formula & space group & theory & result \\
\hline
Sn2Nb2O7 & C2/m & DFT-r2SCAN & electron polaron level depth (E_CBM − ε_pol) 0.98 eV; energy gain on self-trapping of an excess electron 0.34 eV; Nb-centered electron polaron level depth 0.98 eV \\
Pb3P4O13 & P-1 & DFT-r2SCAN & electron polaron level depth (E_CBM − ε_pol) 2.12 eV; energy gain on self-trapping of an excess electron 0.72 eV \\
TiO(SO4)·H2O & P212121 & DFT-r2SCAN & electron polaron level depth (E_CBM − ε_pol) 1.70 eV; energy gain on self-trapping of an excess electron 0.74 eV; Ti-centered electron polaron level depth 1.70 eV \\
lanthanum orthotellurate & P21 & DFT-r2SCAN & electron polaron level depth (E_CBM − ε_pol) 3.03 eV; energy gain on self-trapping of an excess electron 1.22 eV; electron self-trapping energy at a metal or metalloid site 1.22 eV \\